DFT results

[HSE06+D3] triclinic CuC12As4N12F31 [P1, triclinic]: computed E_gap = 2.9 eV
[PBEsol+DMFT] rhombohedral CrTi2ZrN4 [R3m, rhombohedral]: computed E_gap = 0.0 eV
[HSE] 9R-ZnS: computed E_gap = 3.4 eV [experiment: ZnS (β, zincblende, F-43m): band gap 3.84 eV]
[HSE] tetragonal ZrOSe [P4/nmm, tetragonal]: computed E_gap = 1.3 eV